At the r2SCAN meta-GGA level, La3Ni2Ga4 (C2/m) shows a product of resistivity and electron mean free path along the least favourable axis of 32.8 ×10⁻¹⁶ Ω m². According to r2SCAN meta-GGA, monoclinic Cu7Ag (C2/m) has a product of resistivity and electron mean free path along the least favourable axis of 7.68 ×10⁻¹⁶ Ω m². At the r2SCAN meta-GGA level, hexagonal Ta3GeB2 (P63/mmc) shows a product of resistivity and electron mean free path along the least favourable axis of 17.0 ×10⁻¹⁶ Ω m². According to r2SCAN meta-GGA, orthorhombic Mg5Pd2Pt (Pbam) has a product of resistivity and electron mean free path along the least favourable axis of 15.8 ×10⁻¹⁶ Ω m². At the r2SCAN meta-GGA level, monoclinic Y3AgIn3 (C2/m) shows a product of resistivity and electron mean free path along the least favourable axis of 42.5 ×10⁻¹⁶ Ω m². According to r2SCAN meta-GGA, orthorhombic Ag2AuBi (Cmcm) has a product of resistivity and electron mean free path along the least favourable axis of 17.0 ×10⁻¹⁶ Ω m². At the r2SCAN meta-GGA level, CaPd2Al10 (Cmcm) shows a product of resistivity and electron mean free path along the least favourable axis of 33.0 ×10⁻¹⁶ Ω m². According to r2SCAN meta-GGA, tetragonal Sc2InSb (I-4m2) has a product of resistivity and electron mean free path along the least favourable axis of 32.8 ×10⁻¹⁶ Ω m². According to r2SCAN meta-GGA, orthorhombic Y3RhIr2ZnIn2 (Amm2) has a product of resistivity and electron mean free path along the least favourable axis of 28.4 ×10⁻¹⁶ Ω m². At the r2SCAN+rVV10 level, La6Ir2Te3Se (C2/m) shows a product of resistivity and electron mean free path along the least favourable axis of 88.6 ×10⁻¹⁶ Ω m². At the r2SCAN meta-GGA level, rhombohedral Ca2PdAl3 (R-3m) shows a product of resistivity and electron mean free path along the least favourable axis of 15.1 ×10⁻¹⁶ Ω m². According to r2SCAN meta-GGA, Co2Rh5Ir2 (C2/m) has a product of resistivity and electron mean free path along the least favourable axis of 14.1 ×10⁻¹⁶ Ω m². According to r2SCAN+rVV10, tetragonal InSn2Se3 (I4/mmm) has a product of resistivity and electron mean free path along the least favourable axis of 59.3 ×10⁻¹⁶ Ω m². At the r2SCAN meta-GGA level, Zr2S3 (R-3) shows a product of resistivity and electron mean free path along the least favourable axis of 92.7 ×10⁻¹⁶ Ω m². According to r2SCAN+U, rhombohedral Mn2(PO4)3 (R-3) has a product of resistivity and electron mean free path along the least favourable axis of 148 ×10⁻¹⁶ Ω m² and a spin polarization of the current of -100 %. At the r2SCAN meta-GGA level, orthorhombic CrCo6Al5 (Cmmm) shows a product of resistivity and electron mean free path along the least favourable axis of 29.8 ×10⁻¹⁶ Ω m². At the r2SCAN meta-GGA level, Hf2S3 (Cc) shows a product of resistivity and electron mean free path along the least favourable axis of 127 ×10⁻¹⁶ Ω m². At the r2SCAN+rVV10 level, monoclinic La4IrTe2Se (P2/m) shows a product of resistivity and electron mean free path along the least favourable axis of 40.7 ×10⁻¹⁶ Ω m². At the r2SCAN meta-GGA level, AuGe13Si17P (P1) shows a product of resistivity and electron mean free path along the least favourable axis of 414 ×10⁻¹⁶ Ω m². According to r2SCAN meta-GGA, tetragonal Sc2MgRh4Al (P4/mmm) has a product of resistivity and electron mean free path along the least favourable axis of 15.4 ×10⁻¹⁶ Ω m². At the r2SCAN+rVV10 level, monoclinic NiPdTe4 (P2/m) shows a product of resistivity and electron mean free path along the least favourable axis of 17.3 ×10⁻¹⁶ Ω m². At the r2SCAN meta-GGA level, tetragonal Li3Hg2Tl (P4/mmm) shows a product of resistivity and electron mean free path along the least favourable axis of 12.5 ×10⁻¹⁶ Ω m². According to r2SCAN meta-GGA, tetragonal Ta4Nb3Fe (P4/mmm) has a product of resistivity and electron mean free path along the least favourable axis of 13.5 ×10⁻¹⁶ Ω m² and a spin polarization of the current of -12 %. At the r2SCAN meta-GGA level, Mn3GeC (Cmcm) shows a product of resistivity and electron mean free path along the least favourable axis of 54.5 ×10⁻¹⁶ Ω m².